BaSrRhH5 (space group Imm2, orthorhombic) by HSE06 hybrid DFT → volume of the conventional unit cell (16 atoms) 239.6 Å³, volume per atom 14.98 Å³
SrMnAgP (space group P4/nmm) by r2SCAN meta-GGA → volume of the conventional unit cell (Z = 2) 165.1 Å³, volume per atom 20.64 Å³
NbAgGe2 (space group P4/nmm) by AM05 → volume of the conventional unit cell (8 atoms) 131.9 Å³
TiMo2Al2 (space group P4/mbm, tetragonal) by optB88-vdW → volume of the conventional unit cell 156.1 Å³, number of formula units Z 2, volume per atom 15.61 Å³
BaAuTeF (space group Cmce, orthorhombic) by r2SCAN+rVV10 → volume of the conventional unit cell 765.8 Å³, number of formula units Z 8
ordered CaHf0.5Zr0.5Sb0.5P1.5 (space group Pm, monoclinic) by HSE06 hybrid DFT → volume of the conventional unit cell 181.6 Å³, number of atoms in the cell 8
ordered Mg0.5Zn0.5O (space group C2/m, monoclinic) by DFT (PBEsol) (remark: doubtful: it relaxed to a cell whose proportions differ from the given one's by over 8%) → volume of the conventional unit cell 76.34 Å³, number of atoms in the cell 8
Zr2InH (space group I4/mcm, tetragonal) by r2SCAN meta-GGA → volume of the conventional unit cell 282.7 Å³, number of formula units Z 4
MgVI4 (space group P2/m) by HSE06+D3(BJ) → volume of the conventional unit cell 187.1 Å³, number of formula units Z 1
As2SbTe3 (space group P-3m1, trigonal) by DFT-LDA → volume of the conventional unit cell (Z = 2) 331.2 Å³
HfSnO4 (space group I41/amd, tetragonal) by DFT (PBEsol) → volume of the conventional unit cell 310.2 Å³, number of atoms in the cell 24, volume per atom 12.93 Å³
M-yttrium tantalate by DFT (PBEsol) → volume of the conventional unit cell (Z = 4) 289.0 Å³